Simulation summary

crystal	symmetry	theory	Vickers hardness (empirical estimate) [GPa]	longitudinal speed of sound in a polycrystal [km/s]	transverse speed of sound in a polycrystal [km/s]	elastic Debye temperature [K]
In3GaSb4	P-43m	GGA-PBEsol	3.348	3.620	1.979	204.8